First-principles data

compound; symmetry; functional; result
trigonal KTa12N16; P-3m1; r2SCAN meta-GGA; "unit cell volume 396.1 Å³; number of formula units Z 1"
monoclinic SnGe3Si2N8; Pm; PET-MAD-S 1.6 (machine-learned potential); "volume of the unit cell 171.7 Å³; number of formula units Z 1"
orthorhombic Cd5STe4; Imm2; PET-MAD-S 1.6 (machine-learned potential); "unit cell volume 660.4 Å³; number of formula units Z 2; volume per atom 33.02 Å³"
tetragonal Mg3Co4Ga; P4/mmm; MACE-MPA-0 (machine-learned potential); "conventional cell volume 108.4 Å³; number of atoms in the cell 8"
hexagonal CaCu3Zn2; P6/mmm; r2SCAN meta-GGA; unit-cell volume (6 atoms) 93.66 Å³
orthorhombic LiInSb4; F222; r2SCAN+rVV10; "unit cell volume 744.0 Å³; number of formula units Z 4; volume per atom 31.00 Å³"
monoclinic TaPtSe4; P2/m; rVV10; "volume of the conventional unit cell 141.0 Å³; number of atoms in the cell 6"
monoclinic Mg2Ni9O13; C2/m; r2SCAN+U; "unit-cell volume (48 atoms) 441.6 Å³; volume per atom 9.200 Å³"